With PBEsol+DMFT, we obtain for W3Co2Al3 in P-62m (-2.4% biaxial strain in the (11-20) plane) an electronic specific heat coefficient C_el/T of 12.496 mJ/(mol K²). With r2SCAN meta-GGA, we obtain for intermetallic Mn2Pd5Cu in #139 a convex hull distance ΔE_hull of 21 meV/atom, a cohesive energy (E_coh) of 4.21 eV per atom, a density of states at the Fermi energy of 0.53 per eV per atom, an unenhanced Sommerfeld coefficient γ of 9.92 mJ/(mol K²) and a volumetric mass density of 10.15 g cm⁻³. Calculations on NaMo2P3O12 in #5 with r2SCAN+U yield a C_V at 50 K of 50 J/(mol K), a C_V at 100 K of 128 J/(mol K), a C_V at 200 K of 234 J/(mol K), a C_V at 298 K of 297 J/(mol K), a C_V at 600 K of 389 J/(mol K) and a C_V at 1000 K of 425 J/(mol K). With r2SCAN meta-GGA, we obtain for Ni13In9 in which lead replaces 2 of 9 indium atoms a volume change on formation from the elements of -15.1 %, a heat of formation of -0.0605 eV/atom and a ΔE vs. competing phases of 0.081 eV/atom. With r2SCAN meta-GGA, we obtain for intermetallic SrLa3Pt8 in #160 a convex hull distance ΔE_hull of 2 meV/atom, a cohesive energy (E_coh) of 6.03 eV per atom, a density of states at the Fermi energy of 0.52 per eV per atom, an unenhanced Sommerfeld coefficient γ of 14.9 mJ/(mol K²), a volumetric mass density of 14.34 g cm⁻³ and a formation energy E_f calculated with spin–orbit coupling (SOC) of -1.083 eV per atom. Calculations on the (10-10) surface of RhCo2NiAl4 in R-3m (3.5 Å film) with PBEsol+DMFT yield an electronic specific heat coefficient C_el/T of 15.936 mJ/(mol K²). With r2SCAN meta-GGA, we obtain for Zr3Ni8Zn in R3m a convex hull distance ΔE_hull of 24 meV/atom, a cohesive energy (E_coh) of 5.06 eV per atom, a density of states at the Fermi energy of 0.63 per eV per atom, an unenhanced Sommerfeld coefficient γ of 17.8 mJ/(mol K²) and a volumetric mass density of 8.47 g cm⁻³. In experiments on MoPt (phase not stated), the density is 15.7 g/cm³ (approximate). Calculations on intermetallic MoPt in #38 with r2SCAN meta-GGA yield a convex hull distance ΔE_hull of 77 meV/atom, a cohesive energy (E_coh) of 5.93 eV per atom, a density of states at the Fermi energy of 0.71 per eV per atom, an unenhanced Sommerfeld coefficient γ of 3.34 mJ/(mol K²), a volumetric mass density of 15.88 g cm⁻³ and a formation energy E_f calculated with spin–orbit coupling (SOC) of -0.264 eV per atom. Calculations on Ag2SnTeS2 in Cmc21 with r2SCAN+rVV10, harmonic yield an upper edge divided by lower edge of the lowest-frequency gap in the r2SCAN phonon spectrum (set to 1 without a gap) of 1.23, an E_ZPE (r2SCAN) of 26.4 meV/atom and a vibrational contribution to the entropy at 298 K using the r²SCAN functional of 261.0 J/(mol K). Calculations on intermetallic Co2Pt2Cu3 in #107 with PBEsol+DMFT yield an electronic specific heat coefficient C_el/T of 85.82 mJ/(mol K²). Calculations on zirconium platinum silicide (Zr2PtSi2) in #12 with r2SCAN meta-GGA yield a convex hull distance ΔE_hull of 40 meV/atom, a cohesive energy (E_coh) of 6.37 eV per atom, a density of states at the Fermi energy of 0.46 per eV per atom, an unenhanced Sommerfeld coefficient γ of 5.40 mJ/(mol K²), a volumetric mass density of 8.42 g cm⁻³ and a formation energy E_f calculated with spin–orbit coupling (SOC) of -1.088 eV per atom. Calculations on intermetallic CaInGa4 in #191 with r2SCAN meta-GGA yield a convex hull distance ΔE_hull of 116 meV/atom, a cohesive energy (E_coh) of 2.88 eV per atom, a density of states at the Fermi energy of 0.33 per eV per atom, an unenhanced Sommerfeld coefficient γ of 4.74 mJ/(mol K²) and a volumetric mass density of 5.84 g cm⁻³.